Computed values

At the HSE06 level, PaTm₃Tl₃S₈ (space group R3̄m) (remark: 4f levels left out) shows a calculated least direct gap of 1.78 eV.

At the r²SCAN+D3(BJ)-ATM level, half-Heusler PtTiGe (+1.5% uniaxial strain parallel to [110]) shows a volume of 17.5 Å³/atom.

At the r²SCAN with HSE06 band edges level, a bromine dopant on a selenium site in TiCu₂Se₃ (space group C2/m) (4i site at (0.09, 0, 0.84), under the growth conditions most favorable for the defect) (remark: further charges may be stable) shows a formation energy with Fermi level at valence band top (charge +1) of 0.19 eV and a formation energy with Fermi level at valence band top (charge 0) of 0.93 eV.

According to r²SCAN+rVV10, ordered AlGe₀.₇₅Si₀.₂₅Se (space group P3m1) has a calculated band gap of 0.38 eV.